* BaCo4HoO7 [Cmc2_1]: r2SCAN+U net non-4f magnetic moment 0.00 μB per formula unit
* NdFe4Sb12 [Im-3]: r2SCAN meta-GGA net non-4f magnetic moment 0.00 μB per formula unit
* Dy2Rb2S6U [C2/m]: r2SCAN+rVV10 net non-4f magnetic moment 0.00 μB per formula unit
* C14 Mn2Pr: r2SCAN meta-GGA net non-4f magnetic moment 0.09 μB per formula unit, magnetization excluding 4f moments 0.016 T, percentage spin polarisation at E_F without 4f moments -41
* Al8Cr4Er [I4/mmm]: r2SCAN meta-GGA net non-4f magnetic moment 0.00 μB per formula unit